| formula | symmetry | case | method | remark | electronic heat capacity coefficient γ [mJ/(mol K²)] | experimental value |
|---|---|---|---|---|---|---|
| CuAuO2(10-10) surface | P63/mmc | 5.2 Å film | PBEsol+DMFT | - | 5.312 | - |
| ZrPd2In | Fm-3m | - | PBEsol+DMFT | - | 6.520 | - |
| B2 TiPt | Pm-3m | - | PBEsol+DMFT | - | 7.616 | - |
| Pt7Ni4 | P-1 | - | PBEsol+DMFT | - | 87.21 | - |
| Zr2VCu3 | P4/mmm | - | PBEsol+DMFT | - | 26.058 | - |
| Mo | Im-3m | - | PBEsol+DMFT | - | 1.529 | Sommerfeld coefficient = 1.91 mJ/(mol K²) (bcc) |
| GaVSe4 | Pnc2 | - | PBEsol+DMFT | - | 7.380 | - |
| Ti4VN4(001) surface | I4/m | 4.2 Å film | PBEsol+DMFT | - | 24.345 | - |
| TiAlN2 | I41/amd | - | PBEsol+DMFT | - | 3.612 | - |
| Sc5Co4Ni | P4/mmm | +2.4% uniaxial strain along [100], other dimensions held | PBEsol+DMFT | - | 27.40 | - |
| CaRu2SiGe | I4mm | - | PBEsol+DMFT | - | 4.350 | - |
| BaRhO2 | Cmcm | - | PBEsol+DMFT | - | 6.804 | - |
| CdI2-type TiTe2 | - | - | PBEsol+DMFT | - | 3.930 | - |
| Hf2Ti2CrN4 | Cm | - | PBEsol+DMFT | - | 18.432 | - |
| TlFeSe2(100) surface | C2/m | 10.3 Å film | PBEsol+DMFT | not the ground state | 13.508 | - |
| NbRuCu | I4mm | - | PBEsol+DMFT | - | 6.189 | - |
| Rh2Al3 | P-3m1 | - | PBEsol+DMFT | - | 7.160 | - |
| Co3Ni2 | P4/mmm | +1.5% biaxial strain in the (110) plane | PBEsol+DMFT | - | 90.75 | - |
| YNiO3 | Pnma | - | PBEsol+DMFT | - | 13.420 | - |
| Co7Al | Fm-3m | - | PBEsol+DMFT | - | 91.44 | - |
| VMoN | P4/nmm | - | PBEsol+DMFT | - | 4.941 | - |
| Mo2O3 | R-3c | -2% uniaxial strain along [11-20] | PBEsol+DMFT | - | 0.920 | - |
| TaW4Nb | Cmm2 | - | PBEsol+DMFT | - | 7.032 | - |
| Ca2HfNbN4 | P2/m | - | PBEsol+DMFT | - | 4.816 | - |